- MnRhZn2 (space group I4/mmm, #139): r2SCAN meta-GGA principal component of the electric field gradient at the zinc site -3.85 ×10²¹ V/m², quadrupole asymmetry parameter for zinc 0.00, magnitude of the Zn quadrupole coupling constant 11.4 MHz, highest Zn NQR frequency 3.41 MHz
- Ag2GaAl4 (space group R-3m, #166): r2SCAN meta-GGA aluminum 3p occupation number per atom 2.2, occupied Al 3p band center relative to the Fermi level -4.40 eV
- Rb3Ag2PuCl9 (space group C2/m, #12): r²SCAN+rVV10 ΔHf -1.84 eV atom⁻¹
- Mg2HfTiN4 (space group P1, #1): r²SCAN-L (remark: doubtful: the cells may differ in a second way, such as a distortion that only some of them made, so their differences needn't come from the stated change) electron effective mass m* 0.51 m₀
- Sr2MgAg3As4 (space group P-4m2, #115): r2SCAN meta-GGA L* 66, colour parameter a* -4, b* (CIELAB color) -2, C* 5
- NbV4N2 (space group C2/m, #12): r2SCAN meta-GGA L* 81, colour parameter a* 1, b* (CIELAB color) 1, C* 2
- SrPdZn (space group Pnma, #62): r2SCAN meta-GGA second-order elastic constant C44 35.2 GPa, second-order elastic constant C55 26.0 GPa, second-order elastic constant C66 22.4 GPa
- Cu6SnSb (space group P-6m2, #187): r2SCAN meta-GGA mean atomic volume 14.3 Å³/atom